Calculated properties

According to DFT-r2SCAN, TiNbFe4 (F-43m, No. 216) has an elastic constant (C11) of 260 GPa, an elastic constant (C12) of 107 GPa and an elastic constant (C44) of 108 GPa.
At the DFT-r2SCAN level, Ho(TeO3)Cl (Pnma) shows a hole mass (along a) of 2.8 m_e, a hole mass (along c) of 5.1 m_e and a hole mass (along b) of 9.9 m_e.
At the DFT-HSE06 level, the N(O)-N(O) complex in rutile GeO2 shows a binding energy (positive if they attract) (N_O(0) + N_O(+3) → N_O–N_O(+3)) of 2.77 eV, a binding energy (positive if they attract) (N_O(0) + N_O(+2) → N_O–N_O(+2)) of 2.33 eV, a binding energy (positive if they attract) (N_O(0) + N_O(0) → N_O–N_O(0)) of -0.01 eV, a binding energy (positive if they attract) (N_O(-1) + N_O(0) → N_O–N_O(-1)) of 0.07 eV and a binding energy (positive if they attract) (N_O(-1) + N_O(-1) → N_O–N_O(-2)) of -0.22 eV.
At the HSE06 with r2SCAN's spin-orbit shift level, a bilayer with GaGeTe on top of MoO3 (remark: unreliable, as it has next to no gap) shows a computed lower sheet's gap of 3.04 eV and a computed upper sheet's gap of 1.58 eV.
At the DFT-r2SCAN level, Ce3PuO8 (Cmmm) shows an energy above hull of 4 meV/atom, a cohesive energy of 6.84 eV/atom, a density of 8.23 g/cm³ and a formation energy with spin-orbit coupling of -3.694 eV/atom.
According to DFT-r2SCAN, Pb6S2SeTe3 (C2/m) (+1.5% biaxial strain in the (001) plane, other dimensions held) has a mean distance to the nearest neighbour of 3.112 Å, a shortest distance from Pb to its first shell of neighbours of 3.058 Å and a longest distance from Pb to its first shell of neighbours of 3.290 Å.
According to MACE-MPA-0 (machine-learned potential), Hg2Mg6S7Se (P3m1, No. 156) has an energy of formation of -1.08 eV per atom.
At the r2SCAN with HSE06 band edges level, Li on Sr's site in Ba3SrZn2W2O12 (R3m) (in the growth that favours it most) (remark: further charges may be stable) shows a formation energy with Fermi level at valence band top (charge +1) of 2.01 eV and a formation energy with Fermi level at valence band top (charge -1) of 3.59 eV.
At the DFT-r2SCAN level, LaMgPt2Ge2 (P-3m1, No. 164) (remark: metallic, and in good metals electrons carry most of the heat) shows a bulk over shear modulus of 2.65, a longitudinal sound speed of 4.19 km/s, a transverse sound speed of 2.10 km/s, a mean sound speed of 2.36 km/s, a Debye temperature of 261 K and a minimum lattice thermal conductivity of 0.64 W/(m K).
According to DFT-HSE06, MgPb2SSe2 (P-3m1) (remark: doubtful: it includes the strain energy of another functional's geometry) has an energy of formation of -0.82 eV per atom.
At the DFT-HSE06 level, BaPbP2O7 (Pnma, No. 62) shows a computed band gap of 6.02 eV.
At the DFT-r2SCAN level, Eu2SF2 (P-3m1, No. 164) shows a volume of 20.0 Å³ per atom.
According to DFT-r2SCAN, Zr3CP (Cmcm, No. 63) has an energy of formation of -1.18 eV per atom.
At the DFT-r2SCAN level, CaTiF6 (Fm-3m, No. 225) shows a mean electron mass of 7.90 electron masses.
At the DFT-HSE06 level, CaWO4 (I41/a) shows a computed band gap of 5.71 eV.
At the DFT-HSE06 level, the (001) face of PtPd3Ag2 (P21/m, No. 11) (film 8.4 angstroms in thickness) (remark: doubtful: it includes the strain energy of another functional's geometry) shows a surface energy of 1.27 J/m².
According to DFT-r2SCAN, BaAlF5 (C2/c, No. 15) has an energy above hull of 44 meV/atom, a cohesive energy of 5.46 eV/atom and a density of 4.39 g/cm³. As measured, BaAlF5 (α, orthorhombic, P212121) has a density of 4.53 g/cm³ (powder).
According to r2SCAN+D3(BJ), HfP2O6F2 (P-3m1, No. 164) has a volume of 13.2 Å³ per atom.
According to DFT-r2SCAN, TiNiAs (Pnma, No. 62) has an elastic constant (C44) of 91.1 GPa, an elastic constant (C55) of 56.6 GPa and an elastic constant (C66) of 73.6 GPa.
According to DFT-PBEsol, SrGa4O7 (C2/c, No. 15) (uniaxial strain ∥ [010]: +1.5%) has a lowest optical phonon at the zone centre (negative if imaginary) of 71.74 cm⁻¹, a mean electronic relative permittivity of 3.383 and a long-wavelength refractive index (mean over directions) of 1.839.
At the r2SCAN+D3(BJ)-ATM level, the point defect Na(Ti) (7-fold site) in Ti5Se4 (I4/m, No. 87) (dopant: Na, 6.67%) shows a density of states within about 0.4 eV of the Fermi level of 0.748 states/eV per atom.
According to DFT-r2SCAN, LaRhAs2 (R-3m, No. 166) has a mean Bader charge (La) of 1.54 e, a mean Bader charge (Rh) of -0.21 e and a mean Bader charge (As) of -0.66 e.
At the r2SCAN+rVV10 level, BaCaS2 (R-3m) shows an energy above hull of 50 meV/atom, a cohesive energy of 5.07 eV/atom and a density of 3.65 g/cm³.
At the r2SCAN+U level, CuMnGaO4 (P4122, No. 91) shows a Curie temperature of 108 K, a mean field temperature of 189 K, a Curie Weiss temperature of 189 K, a magnon bandwidth of 57 meV, a spin wave stiffness of 70 meV Å² and an exchange stiffness of 1.2 pJ/m. Experimentally, CuMnGaO4 (spinel, Fd-3m) has a Curie-Weiss temperature of -63 K.